Zn4S3Se [P-4m2], at 16 GPa
functional: DFT-r2SCAN
volume: 17.4 Å^3/atom

Cr5 Ge3 [I4/mcm, #140]
functional: MS2
spin magnetic moment of Cr: 2.51 Bohr magnetons

Pb (111) on top of Pd2Si (0001)
functional: r2SCAN+rVV10
work of separation W_sep: 1.76 J m-2
adhesion work (no more than twice the surface energy of the metal): 0.93 J m-2
wetting angle: 0 °
interfacial spacing d: 2.05 Å

YCuAgIn [F-43m], (100) surface, ending in half a plane of CuAg over YIn
functional: DFT-r2SCAN
electron work function: 3.94 eV

Ca7 Mg2 Sr2 [C2/m, #12]
functional: DFT-r2SCAN
NN Ca–Mg separation: 3.39 Å
NN Sr–Mg separation: 3.72 Å
shortest Ca–Ca distance: 3.80 Å

Y2GeCl8 [C2/m]
functional: r2SCAN+rVV10
NN Ge–Cl separation: 2.64 Å
NN Y–Cl separation: 2.64 Å

Pd1 S4 Sn1 [P2/m, #10]
functional: r2SCAN+rVV10
per-atom electron population of the occupied Pd(4d) states: 8.5
band center ε_4d − E_VBM of occupied Pd states: -3.96 eV
per-atom electron population of the occupied Sn(5s) states: 1.2
band center ε_5s − E_VBM of occupied Sn states: -7.78 eV
per-atom electron population of the occupied Sn(5p) states: 2.0
per-atom electron population of the occupied S(3p) states: 4.5

La1 Mg1 Pd1 Si2 [I-4m2, #119]
functional: HSE12+SOC
calculated band gap: 0.00 eV